Computed values

RhRu₃Mo₂Si₂ (I4mm, #107) / PBEsol (remark: doubtful: the cell and its end members may not have kept one structure) / enthalpy of mixing ΔH_mix from the P4/mmm end members MoRu₂Si and MoRh₂Si -18.40 meV/atom